Simulation summary

According to r2SCAN+U shifted to the HSE06 gap, Fe3(P2O7)2 in P1 has a theoretical optical absorption onset relative to E_g of 0.06 eV, a direct-transition absorption onset at α = 10 × 10⁴ cm⁻¹ of 3.53 eV, a 589 nm absorption coefficient due to k-conserving transitions of 1.1 per μm and a η_max of an ideal 0.5 μm thick solar cell (direct transitions only) of 12.4 %.
According to r2SCAN shifted to the HSE06 gap, La2PH2I in P-3m1 has a theoretical optical absorption onset relative to E_g of 0.51 eV, a direct-transition absorption onset at α = 10 × 10⁴ cm⁻¹ of 2.57 eV, a 589 nm absorption coefficient due to k-conserving transitions of 0.00 per μm and a η_max of an ideal 0.5 μm thick solar cell (direct transitions only) of 12.8 %.
At the r2SCAN+rVV10 shifted to the HSE06 gap level, CdIn₂SiAs₄ in I4̄2m, #121 shows a theoretical optical absorption onset relative to E_g of 0.11 eV, a direct-transition absorption onset at α = 10 × 10⁴ cm⁻¹ of 2.24 eV, a 589 nm absorption coefficient due to k-conserving transitions of 7.5 per μm and a η_max of an ideal 0.5 μm thick solar cell (direct transitions only) of 27.8 %.
According to r2SCAN shifted to the HSE06 gap, Si₁₉Te₈ in R3c, #161 has a theoretical optical absorption onset relative to E_g of 0.33 eV, a direct-transition absorption onset at α = 10 × 10⁴ cm⁻¹ of 1.91 eV, a 589 nm absorption coefficient due to k-conserving transitions of 27 per μm and a η_max of an ideal 0.5 μm thick solar cell (direct transitions only) of 23.0 %.
According to r2SCAN+U shifted to the HSE06 gap, WP₂O₇ in P2₁, #4 has a theoretical optical absorption onset relative to E_g of 0.15 eV, a direct-transition absorption onset at α = 10 × 10⁴ cm⁻¹ of 4.42 eV, a 589 nm absorption coefficient due to k-conserving transitions of 6.8 per μm and a η_max of an ideal 0.5 μm thick solar cell (direct transitions only) of 12.1 %.
According to r2SCAN+rVV10 shifted to the HSE06 gap, K₂Tb₂ZrSe₆ in C2/m, #12 (remark: 4f levels left out) has a theoretical optical absorption onset relative to E_g of 0.66 eV, a direct-transition absorption onset at α = 10 × 10⁴ cm⁻¹ of 2.92 eV, a 589 nm absorption coefficient due to k-conserving transitions of 0.00 per μm and a η_max of an ideal 0.5 μm thick solar cell (direct transitions only) of 5.4 %.
According to r2SCAN+rVV10 shifted to the HSE06 gap, C₁₈H₂₀N₄O₄ in P1, #1 has a theoretical optical absorption onset relative to E_g of 0.16 eV, a direct-transition absorption onset at α = 10 × 10⁴ cm⁻¹ of 3.10 eV and a 589 nm absorption coefficient due to k-conserving transitions of 0.00 per μm.
According to r2SCAN+rVV10 shifted to the HSE06 gap, K₂CeCuCl₈ in P1̄, #2 has a theoretical optical absorption onset relative to E_g of 0.13 eV, a direct-transition absorption onset at α = 10 × 10⁴ cm⁻¹ of 2.69 eV, a 589 nm absorption coefficient due to k-conserving transitions of 0.00 per μm and a η_max of an ideal 0.5 μm thick solar cell (direct transitions only) of 10.3 %.
According to r2SCAN shifted to the HSE06 gap, Li₄TcH₆ in C2/c, #15 has a theoretical optical absorption onset relative to E_g of 0.10 eV, a direct-transition absorption onset at α = 10 × 10⁴ cm⁻¹ of 1.83 eV, a 589 nm absorption coefficient due to k-conserving transitions of 30 per μm and a η_max of an ideal 0.5 μm thick solar cell (direct transitions only) of 20.0 %.
According to r2SCAN+U shifted to the HSE06 gap, Cu₂FeScO₄ in P3̄m1, #164 has a theoretical optical absorption onset relative to E_g of 0.00 eV, a direct-transition absorption onset at α = 10 × 10⁴ cm⁻¹ of 2.26 eV, a 589 nm absorption coefficient due to k-conserving transitions of 6.6 per μm and a η_max of an ideal 0.5 μm thick solar cell (direct transitions only) of 22.1 %.
According to r2SCAN shifted to the HSE06 gap, NaPuO2 in C2/c has a theoretical optical absorption onset relative to E_g of 0.15 eV, a direct-transition absorption onset at α = 10 × 10⁴ cm⁻¹ of 2.22 eV, a 589 nm absorption coefficient due to k-conserving transitions of 1.9 per μm and a η_max of an ideal 0.5 μm thick solar cell (direct transitions only) of 19.9 %.
At the r2SCAN shifted to the HSE06 gap level, Cd₃PuO₆ in R3̄, #148 shows a theoretical optical absorption onset relative to E_g of 0.08 eV, a direct-transition absorption onset at α = 10 × 10⁴ cm⁻¹ of 2.69 eV, a 589 nm absorption coefficient due to k-conserving transitions of 0.00 per μm and a η_max of an ideal 0.5 μm thick solar cell (direct transitions only) of 9.5 %.
At the r2SCAN+rVV10 shifted to the HSE06 gap level, SrAl₄Te₇ in Pmn2₁, #31 shows a theoretical optical absorption onset relative to E_g of 0.40 eV, a direct-transition absorption onset at α = 10 × 10⁴ cm⁻¹ of 3.26 eV, a 589 nm absorption coefficient due to k-conserving transitions of 0.00 per μm and a η_max of an ideal 0.5 μm thick solar cell (direct transitions only) of 7.9 %.
At the r2SCAN+rVV10 shifted to the HSE06 gap level, Sb₂Se₂S in R3m, #160 shows a theoretical optical absorption onset relative to E_g of 0.23 eV, a direct-transition absorption onset at α = 10 × 10⁴ cm⁻¹ of 1.39 eV, a 589 nm absorption coefficient due to k-conserving transitions of 50 per μm and a η_max of an ideal 0.5 μm thick solar cell (direct transitions only) of 20.1 %.
At the r2SCAN shifted to the HSE06 gap + spin-orbit coupling level, Rb₃AlBi₂ in Ibam, #72 shows a theoretical optical absorption onset relative to E_g of 0.03 eV, a direct-transition absorption onset at α = 10 × 10⁴ cm⁻¹ of 1.38 eV, a 589 nm absorption coefficient due to k-conserving transitions of 23 per μm and a η_max of an ideal 0.5 μm thick solar cell (direct transitions only) of 8.8 %.
According to r2SCAN shifted to the HSE06 gap, MgTaF6 in P-1 has a theoretical optical absorption onset relative to E_g of 0.08 eV, a direct-transition absorption onset at α = 10 × 10⁴ cm⁻¹ of 8.68 eV, a 589 nm absorption coefficient due to k-conserving transitions of 0.00 per μm and a η_max of an ideal 0.5 μm thick solar cell (direct transitions only) of 3.0 %.
According to r2SCAN+rVV10 shifted to the HSE06 gap, BaY₂Se₄ in Pnma, #62 has a theoretical optical absorption onset relative to E_g of 0.78 eV, a direct-transition absorption onset at α = 10 × 10⁴ cm⁻¹ of 3.56 eV, a 589 nm absorption coefficient due to k-conserving transitions of 0.00 per μm and a η_max of an ideal 0.5 μm thick solar cell (direct transitions only) of 5.6 %.
At the r2SCAN+rVV10 shifted to the HSE06 gap level, GaAlSb₂ in I4̄2d, #122 shows a theoretical optical absorption onset relative to E_g of 0.23 eV, a direct-transition absorption onset at α = 10 × 10⁴ cm⁻¹ of 2.30 eV, a 589 nm absorption coefficient due to k-conserving transitions of 3.9 per μm and a η_max of an ideal 0.5 μm thick solar cell (direct transitions only) of 24.0 %.
According to r2SCAN+rVV10 shifted to the HSE06 gap, C9H6N2O2S in P-1 has a theoretical optical absorption onset relative to E_g of 0.06 eV, a direct-transition absorption onset at α = 10 × 10⁴ cm⁻¹ of 3.08 eV, a 589 nm absorption coefficient due to k-conserving transitions of 0.00 per μm and a η_max of an ideal 0.5 μm thick solar cell (direct transitions only) of 4.4 %.
At the r2SCAN+rVV10 shifted to the HSE06 gap level, Rb₂UAs₂S₆ in C2/m, #12 shows a theoretical optical absorption onset relative to E_g of 0.28 eV, a direct-transition absorption onset at α = 10 × 10⁴ cm⁻¹ of 2.16 eV, a 589 nm absorption coefficient due to k-conserving transitions of 3.6 per μm and a η_max of an ideal 0.5 μm thick solar cell (direct transitions only) of 18.5 %.
At the r2SCAN+rVV10 shifted to the HSE06 gap level, Sr₃As₂O in Pbam, #55 shows a theoretical optical absorption onset relative to E_g of 0.40 eV, a direct-transition absorption onset at α = 10 × 10⁴ cm⁻¹ of 3.20 eV, a 589 nm absorption coefficient due to k-conserving transitions of 8.1 per μm and a η_max of an ideal 0.5 μm thick solar cell (direct transitions only) of 21.4 %.
According to r2SCAN+rVV10 shifted to the HSE06 gap, RhSeF in P3m1 has a theoretical optical absorption onset relative to E_g of 1.04 eV, a direct-transition absorption onset at α = 10 × 10⁴ cm⁻¹ of 2.90 eV, a 589 nm absorption coefficient due to k-conserving transitions of 0.00 per μm and a η_max of an ideal 0.5 μm thick solar cell (direct transitions only) of 4.1 %.
According to r2SCAN shifted to the HSE06 gap, CaPbMgO₄ in Imma, #74 has a theoretical optical absorption onset relative to E_g of 0.56 eV, a direct-transition absorption onset at α = 10 × 10⁴ cm⁻¹ of 3.89 eV, a 589 nm absorption coefficient due to k-conserving transitions of 0.00 per μm and a η_max of an ideal 0.5 μm thick solar cell (direct transitions only) of 2.5 %.
According to r2SCAN+rVV10 shifted to the HSE06 gap, MgCd₄Se₅ in R3m, #160 has a theoretical optical absorption onset relative to E_g of 0.04 eV, a direct-transition absorption onset at α = 10 × 10⁴ cm⁻¹ of 3.10 eV, a 589 nm absorption coefficient due to k-conserving transitions of 4.2 per μm and a η_max of an ideal 0.5 μm thick solar cell (direct transitions only) of 25.9 %.